DFT results

1. In<sub>3</sub>Al<sub>2</sub>P<sub>3</sub>As<sub>2</sub> (Imm2, no. 44): DFT-HSE06 volume of the unit cell 488.7 Å³, number of formula units Z 2
2. Ra<sub>2</sub>ZnTeO<sub>6</sub> (Fm-3m, no. 225): DFT-r2SCAN cell volume V 567.6 Å³, number of formula units Z 4, volume per atom 14.19 Å³
3. CsMgScS<sub>3</sub> (cesium magnesium scandium sulfide) (Cmcm, no. 63): r2SCAN+rVV10 conventional cell volume (Z = 4) 618.7 Å³
4. Sc2Zr3HgB8Bi (P3m1): DFT-r2SCAN unit cell volume 195.2 Å³, number of atoms in the cell 15
5. intermetallic Zr<sub>4</sub>Mo<sub>3</sub>Re<sub>3</sub>Tc<sub>2</sub> (R-3m, no. 166): DFT-r2SCAN volume of the conventional unit cell (hexagonal axes, Z = 3) 634.0 Å³
6. intermetallic PtPd<sub>5</sub>Ag<sub>4</sub> (P4/mmm, no. 123): DFT-PBEsol unit cell volume (Z = 1) 153.5 Å³, volume per atom 15.35 Å³
7. intermetallic Zr<sub>2</sub>Ir (I4/mmm, no. 139): DFT-PBEsol unit cell volume (Z = 2) 112.5 Å³, volume per atom 18.75 Å³
8. intermetallic SrMgCd<sub>2</sub>Zn<sub>2</sub> (P-3m1, no. 164): HSE03 cell volume (6 atoms) 144.0 Å³
9. NiAl (nickel monoaluminide) (R-3m, no. 166): DFT-PBE unit-cell volume (hexagonal axes) 75.64 Å³, number of formula units Z 3, volume per atom 12.61 Å³
10. CuO (P42/mmc): DFT-r2SCAN cell volume (Z = 2) 43.04 Å³, volume per atom 10.76 Å³
11. ScAlN2 (P4/mmm): DFT-PBEsol unit-cell volume 39.79 Å³, number of formula units Z 1, volume per atom 9.947 Å³
12. SnGe<sub>3</sub> (tin germanide) (P-4m2, no. 115): GFN1-xTB (tight binding) volume of the conventional unit cell 104.3 Å³, number of formula units Z 1
13. ordered Zn<sub>0.25</sub>Hg<sub>0.75</sub>Te (Amm2, no. 38): revPBE0 cell volume V (16 atoms) 545.6 Å³
14. CaSn2 (R-3m): DFT-PBEsol volume of the conventional unit cell (hexagonal axes, 9 atoms) 274.2 Å³, volume per atom 30.46 Å³
15. Sc<sub>4</sub>Zr<sub>6</sub>C<sub>8</sub>SCl<sub>3</sub> (P-3m1, no. 164): DFT-r2SCAN conventional cell volume (44 atoms) 681.6 Å³
16. Sc<sub>5</sub>SiTe<sub>4</sub> (R-3m, no. 166): r2SCAN+rVV10 volume of the unit cell (hexagonal axes, 30 atoms) 731.4 Å³, volume per atom 24.38 Å³
17. intermetallic MoMnFeZn (F-43m, no. 216): MS2 (remark: doubtful) cell volume (Z = 4) 213.3 Å³, volume per atom 13.33 Å³
18. CrTa<sub>2</sub>O<sub>5</sub>N (Pmn2<sub>1</sub>, no. 31): r2SCAN+U volume of the conventional unit cell (Z = 2) 202.0 Å³, volume per atom 11.22 Å³
19. intermetallic ScNbV<sub>4</sub> (F-43m, no. 216): PET-OMAD-S (machine-learned potential) volume of the conventional unit cell 364.0 Å³, number of formula units Z 4
20. intermetallic MgTaBi (P4/nmm, no. 129): SG4 volume of the conventional unit cell (6 atoms) 132.0 Å³
21. Zn<sub>2</sub>SnGeO<sub>6</sub> (R3, no. 146): MACE-MPA-0 (machine-learned potential) unit-cell volume (hexagonal axes) 333.9 Å³, number of atoms in the cell 30
22. YAlO<sub>3</sub> (yttrium monoaluminate) (R-3c, no. 167): DFT-PBE conventional cell volume (hexagonal axes) 310.5 Å³, number of atoms in the cell 30
23. Al4As2PSb (Cm): DFT-PBE volume of the unit cell 389.9 Å³, number of atoms in the cell 16
24. Lu2IrPd (Fm-3m): DFT-r2SCAN conventional cell volume (16 atoms) 306.2 Å³